Simulation summary

D03 TaW3 / DFT-r2SCAN / plasma energy 7.1 eV / root mean square Fermi speed 0.90 ×10⁶ m/s / coupling weighted logarithmic mean phonon energy 18 meV / coupling weighted root mean square phonon energy 20 meV / lambda times mean square phonon energy 81 meV² / phonon energy below which half of lambda lies 20 meV
thortveitite-type Mn2O7V2 / r2SCAN+U+rVV10 / elongation of the equilibrium shape 1.1 / flatness of the equilibrium shape 1.13 / share of the equilibrium shape on its main form of face 34 % / mean surface energy of the equilibrium shape 0.81 J/m² / formation energy of a 5 nm particle -2.224 eV per atom / sphericity of the equilibrium shape 0.92
tetragonal Ce2Cu2O2SeTe (P4mm, tetragonal) / DFT-r2SCAN / electrons per atom (filled shells, Ce 5d) 1.3 / band centre from the valence band top (filled shells, Ce 5d) -5.05 eV / electrons per atom (filled shells, Ce 4f) 1.2 / band centre from the valence band top (filled shells, Ce 4f) -0.61 eV / electrons per atom (filled shells, Cu 3d) 9.8 / band centre from the valence band top (filled shells, Cu 3d) -3.11 eV
Ni5Se8 (F-43m) / DFT-r2SCAN / formation energy -0.34 eV per atom
triclinic Be4K10O9 (P-1, triclinic) / DFT-r2SCAN / formation energy -1.90 eV per atom
orthorhombic Cl5Li2Sc (Cmcm, orthorhombic) / DFT-r2SCAN / energy above hull 56 meV/atom / cohesive energy 3.91 eV/atom / density 2.07 g/cm³
SrIn2P2 (0001) [P6_3/mmc] on top of Zn3P2 (101) [P4_2/nmc] / r2SCAN+rVV10 with HSE06 band edges / valence offset (film less substrate) 0.350 eV / conduction offset (film less substrate) 0.181 eV
monoclinic TaTi5 (Cm, monoclinic) / DFT-r2SCAN / formation energy 0.05 eV per atom
cubic F6NiRb2 (Fm-3m, cubic), free holes / r2SCAN+U + SOC (remark: The holes are so heavy that they may hop rather than move in bands, which the calculation assumes) / Seebeck coefficient at 300 K (doping 1e+18 per cm³) 876 μV/K / Seebeck coefficient at 300 K (doping 1e+19 per cm³) 677 μV/K / Seebeck coefficient at 300 K (doping 1e+20 per cm³) 479 μV/K / Seebeck coefficient at 300 K (doping 1e+21 per cm³) 281 μV/K
ScMoN3 (Ama2) / DFT-PBEsol / volume 12.8 Å³ per atom
tetragonal AlCaHfIr2 (I-4m2, tetragonal) / DFT-r2SCAN / field gradient Vzz (Ca) 2.62 ×10²¹ V/m² / field gradient's asymmetry (Ca) 0.00 / quadrupole coupling size (Ca) 2.59 MHz / highest NQR line (Ca) 0.555 MHz / field gradient's asymmetry (Hf) 0.00
hexagonal BMg3N3, (0001)-plane biaxial strain: +0.75% / DFT-HSE06 / strain normal to the (0001) plane -0.353 %